First-principles data

* Mo5InB5 (I-4m2), (001) surface: learned potential, on a structure that it relaxed and DFT didn't oxygen adsorption energy predicted by a machine-learning interatomic potential on a structure optimised by the potential rather than by DFT 0.86 eV